At the r2SCAN level, PbZrS3 in Pnma shows a Fröhlich coupling constant α for electrons of 2.43, an electron-polaron binding energy E_b of 69 meV, a Fröhlich electron-phonon coupling parameter for holes of 2.15, a hole polaron binding energy of 63 meV and a mean longitudinal optical phonon energy of 29 meV. According to r2SCAN, alpha-AlLiO2 has a Fröhlich coupling constant α for electrons of 2.20, an electron-polaron binding energy E_b of 222 meV, an electron polaron mass of 0.82 mₑ, a Fröhlich electron-phonon coupling parameter for holes of 4.77, a hole polaron binding energy of 503 meV and a mean longitudinal optical phonon energy of 98 meV. At the r2SCAN level, K2TeO3 in P-3 shows a Fröhlich coupling constant α for electrons of 4.93, an electron-polaron binding energy E_b of 178 meV, an electron polaron mass of 4.5 mₑ, a Fröhlich electron-phonon coupling parameter for holes of 7.57 and a mean longitudinal optical phonon energy of 33 meV. According to r2SCAN, NbP2S8 in P-4n2 has a Fröhlich coupling constant α for electrons of 1.42, an electron-polaron binding energy E_b of 63 meV, a Fröhlich electron-phonon coupling parameter for holes of 1.92, a hole polaron binding energy of 87 meV and a mean longitudinal optical phonon energy of 44 meV. At the r2SCAN level, TiMgBi2O6 in R3 shows a Fröhlich coupling constant α for electrons of 2.53, an electron-polaron binding energy E_b of 160 meV, an electron polaron mass of 2.0 mₑ, a Fröhlich electron-phonon coupling parameter for holes of 4.24, a hole polaron binding energy of 275 meV and a mean longitudinal optical phonon energy of 61 meV. At the r2SCAN+rVV10 and r2SCAN level, BaO in P6_3/mmc shows a Fröhlich coupling constant α for electrons of 2.49, an electron-polaron binding energy E_b of 122 meV, an electron polaron mass of 0.68 mₑ and a mean longitudinal optical phonon energy of 48 meV. According to r2SCAN+rVV10 and r2SCAN, GaZn2AgTe4 in I-42m has a Fröhlich coupling constant α for electrons of 0.181, an electron-polaron binding energy E_b of 4.4 meV, an electron polaron mass of 0.10 mₑ, a Fröhlich electron-phonon coupling parameter for holes of 0.368, a hole polaron binding energy of 8.9 meV and a mean longitudinal optical phonon energy of 24 meV. According to r2SCAN, Sr3In2F12 in P4/mbm has a Fröhlich coupling constant α for electrons of 4.86, an electron-polaron binding energy E_b of 213 meV, an electron polaron mass of 2.1 mₑ and a mean longitudinal optical phonon energy of 41 meV. According to r2SCAN+rVV10 and r2SCAN, AgK2As in Cmcm has a Fröhlich coupling constant α for electrons of 1.32, an electron-polaron binding energy E_b of 24 meV, an electron polaron mass of 0.59 mₑ, a Fröhlich electron-phonon coupling parameter for holes of 2.49, a hole polaron binding energy of 46 meV and a hole-polaron mass m_pol of 3.3 mₑ. According to r2SCAN+rVV10 and r2SCAN, Ge2TeS2 in Cc has a Fröhlich coupling constant α for electrons of 1.24, an electron-polaron binding energy E_b of 35 meV, an electron polaron mass of 1.3 mₑ, a Fröhlich electron-phonon coupling parameter for holes of 1.35, a hole polaron binding energy of 38 meV and a hole-polaron mass m_pol of 1.6 mₑ. According to r2SCAN, Na4OBr2 in I4/mmm has a Fröhlich coupling constant α for electrons of 3.15, an electron-polaron binding energy E_b of 89 meV, an electron polaron mass of 0.66 mₑ, a Fröhlich electron-phonon coupling parameter for holes of 12.1 and a mean longitudinal optical phonon energy of 27 meV. According to r2SCAN+rVV10 and r2SCAN, Bi2SrTe4 in R-3m has a Fröhlich coupling constant α for electrons of 0.586, an electron-polaron binding energy E_b of 8.6 meV, an electron polaron mass of 0.19 mₑ, a Fröhlich electron-phonon coupling parameter for holes of 0.876, a hole polaron binding energy of 13 meV and a hole-polaron mass m_pol of 0.45 mₑ. According to r2SCAN, Zn2GeF8 in C2/m has a Fröhlich coupling constant α for electrons of 3.99, an electron-polaron binding energy E_b of 186 meV, an electron polaron mass of 1.2 mₑ and a mean longitudinal optical phonon energy of 44 meV. At the r2SCAN+rVV10 and r2SCAN level, SnCdAg2SeS3 in Cm shows a Fröhlich coupling constant α for electrons of 0.283, an electron-polaron binding energy E_b of 8.0 meV, an electron polaron mass of 0.11 mₑ, a Fröhlich electron-phonon coupling parameter for holes of 0.675, a hole polaron binding energy of 19 meV and a mean longitudinal optical phonon energy of 28 meV. At the r2SCAN level, NbInBa4O8 in Cmmm shows a Fröhlich coupling constant α for electrons of 3.63, an electron-polaron binding energy E_b of 221 meV, an electron polaron mass of 3.1 mₑ, a Fröhlich electron-phonon coupling parameter for holes of 4.26, a hole polaron binding energy of 262 meV and a hole-polaron mass m_pol of 5.3 mₑ. According to r2SCAN+rVV10 and r2SCAN, TiBa2S4 in Pnma has a Fröhlich coupling constant α for electrons of 3.14, an electron-polaron binding energy E_b of 73 meV, an electron polaron mass of 1.9 mₑ, a Fröhlich electron-phonon coupling parameter for holes of 3.38, a hole polaron binding energy of 80 meV and a hole-polaron mass m_pol of 2.6 mₑ.